{"compound": "orthorhombic BeZn2GeP2Se2", "space_group": "No. 25", "system": "temperature: 300", "method": "Boltzmann equation in PET-MAD, on a structure that the potential relaxed and DFT didn't", "mean lattice thermal conductivity at 300 K by the Boltzmann equation in a learned potential [W/(m K)]": 20.23, "lattice thermal conductivity in its best direction at 300 K by the Boltzmann equation in a learned potential [W/(m K)]": 24.28, "lattice thermal conductivity in its worst direction at 300 K by the Boltzmann equation in a learned potential [W/(m K)]": 14.15, "ratio of the best direction's lattice thermal conductivity to the worst's at 300 K by the Boltzmann equation in a learned potential": 1.72, "mean lattice thermal conductivity with one isotope of each element at 300 K by the Boltzmann equation in a learned potential [W/(m K)]": 21.79, "mean width of the phonons, as a share of their frequency, at 300 K by the Boltzmann equation in a learned potential [%]": 0.63}
{"compound": "tetragonal ZnBeTe2", "space_group": "No. 115", "system": "temperature: 300", "method": "Boltzmann equation in PET-MAD, on a structure that the potential relaxed and DFT didn't", "mean lattice thermal conductivity at 300 K by the Boltzmann equation in a learned potential [W/(m K)]": 22.70, "lattice thermal conductivity in its best direction at 300 K by the Boltzmann equation in a learned potential [W/(m K)]": 23.62, "lattice thermal conductivity in its worst direction at 300 K by the Boltzmann equation in a learned potential [W/(m K)]": 20.88, "ratio of the best direction's lattice thermal conductivity to the worst's at 300 K by the Boltzmann equation in a learned potential": 1.13, "mean lattice thermal conductivity with one isotope of each element at 300 K by the Boltzmann equation in a learned potential [W/(m K)]": 24.69, "mean width of the phonons, as a share of their frequency, at 300 K by the Boltzmann equation in a learned potential [%]": 0.60}
{"compound": "SnO2", "space_group": "P42/mnm", "system": "temperature: 300", "experiment": "thermal conductivity = 0.302 W/(cm K) (ceramic, 310.5 K, 98 wt% SnO2, bulk density 6.56 g/cm3)", "method": "Boltzmann equation in PET-MAD, on a structure that the potential relaxed and DFT didn't", "mean lattice thermal conductivity at 300 K by the Boltzmann equation in a learned potential [W/(m K)]": 44.96, "lattice thermal conductivity in its best direction at 300 K by the Boltzmann equation in a learned potential [W/(m K)]": 59.71, "lattice thermal conductivity in its worst direction at 300 K by the Boltzmann equation in a learned potential [W/(m K)]": 37.58, "ratio of the best direction's lattice thermal conductivity to the worst's at 300 K by the Boltzmann equation in a learned potential": 1.59, "mean lattice thermal conductivity with one isotope of each element at 300 K by the Boltzmann equation in a learned potential [W/(m K)]": 47.67, "mean width of the phonons, as a share of their frequency, at 300 K by the Boltzmann equation in a learned potential [%]": 0.70}
{"compound": "RbLuO2", "space_group": "R-3m", "system": "temperature: 300", "method": "Boltzmann equation in PET-MAD, on a structure that the potential relaxed and DFT didn't", "mean lattice thermal conductivity at 300 K by the Boltzmann equation in a learned potential [W/(m K)]": 9.31, "lattice thermal conductivity in its best direction at 300 K by the Boltzmann equation in a learned potential [W/(m K)]": 11.15, "lattice thermal conductivity in its worst direction at 300 K by the Boltzmann equation in a learned potential [W/(m K)]": 5.65, "ratio of the best direction's lattice thermal conductivity to the worst's at 300 K by the Boltzmann equation in a learned potential": 1.97, "mean lattice thermal conductivity with one isotope of each element at 300 K by the Boltzmann equation in a learned potential [W/(m K)]": 9.39, "mean width of the phonons, as a share of their frequency, at 300 K by the Boltzmann equation in a learned potential [%]": 1.94}